r2SCAN+rVV10 predicts that PdTeO$_3$ [No. 12] has an electron m* (∥ b) of 0.63 mₑ, an electron effective mass along a direction 19° from [100] of 1.0 mₑ and an electron effective mass in a direction tilted 19 degrees from the perpendicular to the ab plane of 5.7 mₑ.
r2SCAN+rVV10 predicts that SrZrSb [P4/nmm] has a total magnetic moment per atom of 0.00 μ_B/atom.
r2SCAN + SOC gives Ag2CrF8 [P-1] an orbital moment of Ag with magnetisation in the [1 −0.13 0.12] direction of 0.027 Bohr magnetons, an orbital moment of Cr with magnetisation in the [1 −0.13 0.12] direction of -0.030 Bohr magnetons, an orbital moment of Ag with magnetisation in the [−0.29 −0.51 1] direction of 0.064 Bohr magnetons and an orbital moment of Cr with magnetisation in the [−0.29 −0.51 1] direction of -0.020 Bohr magnetons.
r2SCAN+U+rVV10 predicts that AgMn5I12 [C2/m] has a Bader volume averaged over Ag sites of 19.4 Å³, a Bader volume averaged over Mn sites of 13.4 Å³ and a Bader volume averaged over I sites of 43.4 Å³.